{"compound": "MgPtZn4", "space_group": "P6/mmm, #191", "method": "r2SCAN", "energy above hull [meV/atom]": 71, "cohesive energy [eV/atom]": 2.55, "states at Fermi level [per eV per atom]": 0.23, "unenhanced Sommerfeld coefficient [mJ/(mol K²)]": 3.18, "density [g/cm³]": 9.09, "formation energy with spin-orbit coupling [eV/atom]": -0.322}
{"compound": "HfTi4Se10", "space_group": "P-3m1", "method": "r2SCAN+rVV10", "energy above hull [meV/atom]": 12, "cohesive energy [eV/atom]": 4.90, "states at Fermi level [per eV per atom]": 0.12, "unenhanced Sommerfeld coefficient [mJ/(mol K²)]": 4.2, "density [g/cm³]": 5.66, "formation energy with spin-orbit coupling [eV/atom]": -1.341}
{"compound": "FeRuRh2Ir4", "space_group": "P4/mmm, #123", "method": "r2SCAN", "energy above hull [meV/atom]": 60, "cohesive energy [eV/atom]": 6.32, "states at Fermi level [per eV per atom]": 0.99, "unenhanced Sommerfeld coefficient [mJ/(mol K²)]": 18.64, "density [g/cm³]": 17.07, "formation energy with spin-orbit coupling [eV/atom]": -0.037}
{"compound": "Y2Rh5Ga4", "space_group": "Fmmm, #69", "method": "r2SCAN", "energy above hull [meV/atom]": 78, "cohesive energy [eV/atom]": 5.05, "states at Fermi level [per eV per atom]": 0.46, "unenhanced Sommerfeld coefficient [mJ/(mol K²)]": 11.9, "density [g/cm³]": 8.25}
{"compound": "EuPd2Cu3", "space_group": "P6/mmm, #191", "method": "r2SCAN", "energy above hull [meV/atom]": 28, "cohesive energy [eV/atom]": 4.04, "states at Fermi level [per eV per atom]": 0.79, "unenhanced Sommerfeld coefficient [mJ/(mol K²)]": 11.16, "density [g/cm³]": 9.40}
{"compound": "SrEuAg2S2F2", "space_group": "P4mm, #99", "method": "r2SCAN", "energy above hull [meV/atom]": 31, "cohesive energy [eV/atom]": 4.42, "states at Fermi level [per eV per atom]": 0.28, "unenhanced Sommerfeld coefficient [mJ/(mol K²)]": 5.28, "density [g/cm³]": 6.22}
{"compound": "Na4Ce3ThS8", "space_group": "R-3m, #166", "method": "r2SCAN", "energy above hull [meV/atom]": 24, "cohesive energy [eV/atom]": 4.90, "states at Fermi level [per eV per atom]": 0.60, "unenhanced Sommerfeld coefficient [mJ/(mol K²)]": 22.6, "density [g/cm³]": 4.21, "formation energy with spin-orbit coupling [eV/atom]": -2.035}
{"compound": "Ba3Y3ScSe8", "space_group": "R-3m", "method": "r2SCAN+rVV10", "energy above hull [meV/atom]": 47, "cohesive energy [eV/atom]": 5.23, "states at Fermi level [per eV per atom]": 0.30, "unenhanced Sommerfeld coefficient [mJ/(mol K²)]": 10.6, "density [g/cm³]": 5.06}
{"compound": "HfRuPtCu", "space_group": "Pmmm, #47", "method": "r2SCAN", "energy above hull [meV/atom]": 75, "cohesive energy [eV/atom]": 6.16, "states at Fermi level [per eV per atom]": 0.76, "unenhanced Sommerfeld coefficient [mJ/(mol K²)]": 7.12, "density [g/cm³]": 14.93, "formation energy with spin-orbit coupling [eV/atom]": -0.599}
{"compound": "CsScAmSe5", "space_group": "Cmcm", "method": "r2SCAN+rVV10", "energy above hull [meV/atom]": 44, "cohesive energy [eV/atom]": 4.15, "states at Fermi level [per eV per atom]": 0.33, "unenhanced Sommerfeld coefficient [mJ/(mol K²)]": 6.24, "density [g/cm³]": 5.91, "formation energy with spin-orbit coupling [eV/atom]": -1.524}
{"compound": "La2Mg4RuPd", "space_group": "Amm2, #38", "method": "r2SCAN", "energy above hull [meV/atom]": 15, "cohesive energy [eV/atom]": 3.50, "states at Fermi level [per eV per atom]": 0.62, "unenhanced Sommerfeld coefficient [mJ/(mol K²)]": 11.76, "density [g/cm³]": 5.13}
{"compound": "Sr2CaAgN", "space_group": "P4/mmm, #123", "method": "r2SCAN+rVV10", "energy above hull [meV/atom]": 88, "cohesive energy [eV/atom]": 3.33, "states at Fermi level [per eV per atom]": 0.54, "unenhanced Sommerfeld coefficient [mJ/(mol K²)]": 6.35, "density [g/cm³]": 4.26}
{"compound": "SrAu4", "space_group": "C2/m, #12", "method": "r2SCAN", "energy above hull [meV/atom]": 57, "cohesive energy [eV/atom]": 3.58, "states at Fermi level [per eV per atom]": 0.29, "unenhanced Sommerfeld coefficient [mJ/(mol K²)]": 3.45, "density [g/cm³]": 13.07, "formation energy with spin-orbit coupling [eV/atom]": -0.475}
{"compound": "Ca3AgZn3", "space_group": "C2/m", "method": "r2SCAN", "energy above hull [meV/atom]": 31, "cohesive energy [eV/atom]": 2.20, "states at Fermi level [per eV per atom]": 0.67, "unenhanced Sommerfeld coefficient [mJ/(mol K²)]": 10.99, "density [g/cm³]": 4.13}
{"compound": "Dy6Ni2Ga", "space_group": "Immm, #71", "method": "r2SCAN", "energy above hull [meV/atom]": 4, "states at Fermi level [per eV per atom]": 0.82, "unenhanced Sommerfeld coefficient [mJ/(mol K²)]": 17.37, "density [g/cm³]": 8.88}
{"compound": "Ba4Au5Ge3", "space_group": "Cm", "method": "r2SCAN", "energy above hull [meV/atom]": 35, "cohesive energy [eV/atom]": 3.81, "states at Fermi level [per eV per atom]": 0.30, "unenhanced Sommerfeld coefficient [mJ/(mol K²)]": 8.5, "density [g/cm³]": 8.84, "formation energy with spin-orbit coupling [eV/atom]": -0.739}
{"compound": "URhPO", "space_group": "P4/nmm, #129", "method": "r2SCAN", "energy above hull [meV/atom]": 1, "cohesive energy [eV/atom]": 6.32, "states at Fermi level [per eV per atom]": 0.49, "unenhanced Sommerfeld coefficient [mJ/(mol K²)]": 4.64, "density [g/cm³]": 10.45, "formation energy with spin-orbit coupling [eV/atom]": -2.033}
{"compound": "La4CoZn", "space_group": "P-1", "method": "r2SCAN", "energy above hull [meV/atom]": 50, "cohesive energy [eV/atom]": 3.75, "states at Fermi level [per eV per atom]": 0.90, "unenhanced Sommerfeld coefficient [mJ/(mol K²)]": 12.72, "density [g/cm³]": 6.46}
{"compound": "Sc6NiBi2", "space_group": "P-62m, #189", "method": "r2SCAN", "energy above hull [meV/atom]": 9, "cohesive energy [eV/atom]": 4.26, "states at Fermi level [per eV per atom]": 0.65, "unenhanced Sommerfeld coefficient [mJ/(mol K²)]": 13.77, "density [g/cm³]": 6.02, "formation energy with spin-orbit coupling [eV/atom]": -0.528}
{"compound": "Hf3Ge2P", "space_group": "Immm, #71", "method": "r2SCAN", "energy above hull [meV/atom]": 16, "cohesive energy [eV/atom]": 5.96, "states at Fermi level [per eV per atom]": 0.33, "unenhanced Sommerfeld coefficient [mJ/(mol K²)]": 4.68, "density [g/cm³]": 10.28, "formation energy with spin-orbit coupling [eV/atom]": -0.922}
{"compound": "LaCu9Zn3", "space_group": "C2/m, #12", "method": "r2SCAN", "energy above hull [meV/atom]": 52, "cohesive energy [eV/atom]": 3.43, "states at Fermi level [per eV per atom]": 0.44, "unenhanced Sommerfeld coefficient [mJ/(mol K²)]": 13.5, "density [g/cm³]": 8.32}
{"compound": "MgV6O15", "space_group": "Cm, #8", "method": "r2SCAN+U", "energy above hull [meV/atom]": 51, "states at Fermi level [per eV per atom]": 0.05, "unenhanced Sommerfeld coefficient [mJ/(mol K²)]": 2.4, "density [g/cm³]": 3.67}
{"compound": "Sr2PtZn4Ge3", "space_group": "P-4m2, #115", "method": "r2SCAN", "energy above hull [meV/atom]": 61, "cohesive energy [eV/atom]": 3.17, "states at Fermi level [per eV per atom]": 0.36, "unenhanced Sommerfeld coefficient [mJ/(mol K²)]": 8.4, "density [g/cm³]": 7.09, "formation energy with spin-orbit coupling [eV/atom]": -0.479}
{"compound": "Au6Zn8Ge", "space_group": "R-3, #148", "method": "r2SCAN", "energy above hull [meV/atom]": 44, "cohesive energy [eV/atom]": 2.57, "states at Fermi level [per eV per atom]": 0.25, "unenhanced Sommerfeld coefficient [mJ/(mol K²)]": 8.7, "density [g/cm³]": 11.34, "formation energy with spin-orbit coupling [eV/atom]": -0.173}
{"compound": "TiRh3Ga2", "space_group": "Cmmm", "method": "r2SCAN", "energy above hull [meV/atom]": 51, "cohesive energy [eV/atom]": 5.27, "states at Fermi level [per eV per atom]": 0.42, "unenhanced Sommerfeld coefficient [mJ/(mol K²)]": 6.00, "density [g/cm³]": 9.85}
{"compound": "LaIrPtP2", "space_group": "P4/nmm", "method": "r2SCAN", "energy above hull [meV/atom]": 60, "cohesive energy [eV/atom]": 5.87, "states at Fermi level [per eV per atom]": 0.36, "unenhanced Sommerfeld coefficient [mJ/(mol K²)]": 4.30, "density [g/cm³]": 11.14, "formation energy with spin-orbit coupling [eV/atom]": -1.156}
{"compound": "LaMgGe2", "space_group": "Pnma, #62", "method": "r2SCAN", "energy above hull [meV/atom]": 53, "cohesive energy [eV/atom]": 3.99, "states at Fermi level [per eV per atom]": 0.34, "unenhanced Sommerfeld coefficient [mJ/(mol K²)]": 3.16, "density [g/cm³]": 5.59}
{"compound": "Ca2ZnPtO6", "space_group": "P21/c", "method": "r2SCAN", "energy above hull [meV/atom]": 78, "cohesive energy [eV/atom]": 4.65, "states at Fermi level [per eV per atom]": 0.42, "unenhanced Sommerfeld coefficient [mJ/(mol K²)]": 10.0, "density [g/cm³]": 6.26, "formation energy with spin-orbit coupling [eV/atom]": -1.839}
{"compound": "HfPd6Al", "space_group": "P4/mmm", "method": "r2SCAN", "energy above hull [meV/atom]": 13, "cohesive energy [eV/atom]": 5.08, "states at Fermi level [per eV per atom]": 0.30, "unenhanced Sommerfeld coefficient [mJ/(mol K²)]": 5.60, "density [g/cm³]": 11.54, "formation energy with spin-orbit coupling [eV/atom]": -0.759}
{"compound": "La4Ga3Si", "space_group": "Pmm2, #25", "method": "r2SCAN", "energy above hull [meV/atom]": 3, "cohesive energy [eV/atom]": 4.35, "states at Fermi level [per eV per atom]": 0.62, "unenhanced Sommerfeld coefficient [mJ/(mol K²)]": 11.68, "density [g/cm³]": 5.97}
{"compound": "La2Pd2Ge", "space_group": "Immm", "method": "r2SCAN", "energy above hull [meV/atom]": 38, "cohesive energy [eV/atom]": 4.90, "states at Fermi level [per eV per atom]": 0.26, "unenhanced Sommerfeld coefficient [mJ/(mol K²)]": 3.10, "density [g/cm³]": 8.23}
{"compound": "Ta3Fe5B2", "space_group": "P4/mbm, #127", "method": "r2SCAN", "energy above hull [meV/atom]": 120, "cohesive energy [eV/atom]": 6.22, "states at Fermi level [per eV per atom]": 0.29, "unenhanced Sommerfeld coefficient [mJ/(mol K²)]": 6.9, "density [g/cm³]": 12.36, "formation energy with spin-orbit coupling [eV/atom]": -0.269}